{"formula": "AlInP2(100) [zincblende (110)]/CaSe(100) heterointerface", "xc": "r²SCAN+rVV10 with HSE06 band edges", "valence offset (film less substrate) [eV]": 0.0854, "conduction offset (film less substrate) [eV]": -0.574}
{"formula": "XeF4(10-2)/cubic GaN(110) heterointerface", "xc": "r²SCAN+rVV10 with HSE06 band edges", "valence offset (film less substrate) [eV]": -1.11, "conduction offset (film less substrate) [eV]": 0.54}
{"formula": "WSe2(0001)/GaP(100) heterointerface", "xc": "r²SCAN+rVV10 with HSE06 band edges", "valence offset (film less substrate) [eV]": -0.02, "conduction offset (film less substrate) [eV]": -0.82}
{"formula": "Ge2Sb2Te5(0001)/triclinic HfZrO4(001) [baddeleyite (001)] heterointerface", "xc": "r²SCAN+rVV10 with HSE06 band edges", "valence offset (film less substrate) [eV]": 3.21, "conduction offset (film less substrate) [eV]": -1.82}
{"formula": "B6O(0001)/SiC2N4(111) heterointerface", "xc": "r²SCAN+rVV10 with HSE06 band edges", "valence offset (film less substrate) [eV]": 0.53, "conduction offset (film less substrate) [eV]": -2.23}
{"formula": "P63/mmc MoS2(0001) on P-3m1 ZrS2(0001)", "xc": "r²SCAN+rVV10 with HSE06 band edges", "valence offset (film less substrate) [eV]": 1.04, "conduction offset (film less substrate) [eV]": 0.81}
{"formula": "SiC(110) (F-43m)/Si3Ge(112) [diamond structure (110)] heterointerface", "xc": "r²SCAN+rVV10 with HSE06 band edges", "valence offset (film less substrate) [eV]": -1.74, "conduction offset (film less substrate) [eV]": -0.34}
{"formula": "Ac2O3(0001)/InSe(0001) (P63/mmc) heterointerface", "xc": "r²SCAN+rVV10 with HSE06 band edges", "valence offset (film less substrate) [eV]": -0.28, "conduction offset (film less substrate) [eV]": 3.48}
{"formula": "InGaP2(112) [zincblende (110)]/CdSiAs2(110) heterointerface, lattice match 3", "xc": "HSE06", "remark": "not checked against measurements", "valence offset (film less substrate) [eV]": -0.20, "conduction offset (film less substrate) [eV]": 0.13}
{"formula": "Si2N2O(100)/ZnTe(110) heterointerface", "xc": "r²SCAN+rVV10 with HSE06 band edges", "valence offset (film less substrate) [eV]": -1.89, "conduction offset (film less substrate) [eV]": 2.73}
{"formula": "Pb3O4(100)/tetragonal BaTiO3(110) heterointerface", "xc": "r²SCAN+rVV10 with HSE06 band edges", "valence offset (film less substrate) [eV]": 0.563, "conduction offset (film less substrate) [eV]": -0.979}
{"formula": "Mg3Sb2(0001)/La2O2S(0001) heterointerface, lattice match 2", "xc": "r²SCAN+rVV10 with HSE06 band edges", "valence offset (film less substrate) [eV]": 2.68, "conduction offset (film less substrate) [eV]": -0.881}